First-principles data

U2TaS6 in P21/c by r2SCAN shifted to the HSE06 gap → computed energy difference ΔE (absorption onset minus band gap) 0.19 eV, E$_{onset}$ (direct absorption, α = 10/μm) 0.75 eV, direct optical absorption coefficient α at λ = 589 nm 13 per μm, ideal PCE at 0.5 μm absorber thickness (direct transitions only) 15.2 %
BaSr$_2$GeO in P4/mmm by r2SCAN+rVV10 → Ba 5p orbital occupancy per atom 5.9, normalized first moment of the occupied Ba 5p projected density of states about E$_F$ -13.90 eV, Ge 4s orbital occupancy per atom 1.7, normalized first moment of the occupied Ge 4s projected density of states about E$_F$ -7.46 eV, Ge 4p orbital occupancy per atom 4.3, normalized first moment of the occupied Ge 4p projected density of states about E$_F$ -1.32 eV
MgSnTeO$_6$ in P321 by r²SCAN → rms atomic displacement of magnesium per Cartesian direction at 298 K 0.076 angstrom, rms atomic displacement of tin per Cartesian direction at 298 K 0.058 angstrom, rms atomic displacement of tellurium per Cartesian direction at 298 K 0.054 angstrom, rms atomic displacement of oxygen per Cartesian direction at 298 K 0.073 angstrom
Rb4Ce3BiS8 in R-3m by r2SCAN+rVV10 → fully spin-polarised energy range at the top of the valence band 0.03 eV, E$_{CBM}$(opposite spin) − E$_{CBM}$ 0.07 eV
Zn2VN3 in Cmc21, Ni on Zn's site, in equilibrium with the phases into which the crystal would decompose by r2SCAN with HSE06 band edges (remark: further charges may be stable) → E$_{form}$ at the VBM (q = +2) 1.97 eV, E$_{form}$ at the VBM (q = +1) 1.47 eV, E$_{form}$ at the VBM (q = 0) 2.43 eV, E$_{form}$ at the VBM (q = -1) 4.50 eV, E$_{form}$ at the VBM (q = -2) 7.10 eV
YbRh(CO$_3$)$_2$ in P$\bar{1}$ by r²SCAN → enthalpy of formation -1.71 eV/atom
Ga$_2$AlBN$_4$ in P$\bar{4}$2m, +0.75% [100]/[001] shear strain by r²SCAN → computed direct band gap 3.379 eV
Hf$_3$Au$_3$Zn$_3$Al$_2$Ga in P$\bar{1}$ by r2SCAN+SOC → computed energy band gap 0.00 eV
CuAg in P6/mmm, keeping the CuIn lattice by optB86b-vdW → density of states within about 0.2 eV of the Fermi energy 0.315 states/eV per atom
Rb$_2$Pd$_4$U$_6$S$_{17}$ in P4/mnc by r²SCAN → E$_{hull}$ 0.0 meV atom⁻¹, cohesive energy 4.95 eV/atom, ρ 6.14 g/cm^3, formation energy E$_f$ calculated with spin–orbit coupling (SOC) -1.474 eV/atom
B4P3As in R3m by PET-OMat-S+D3(BJ) (machine-learned potential) (remark: without LO-TO splitting) → highest Γ-point phonon frequency 807 cm-1
SrNi$_4$As$_2$ in Cmmm by r²SCAN → ρλ product along the least favorable axis 18.3 ×10⁻¹⁶ Ω m², current spin polarisation P 22 %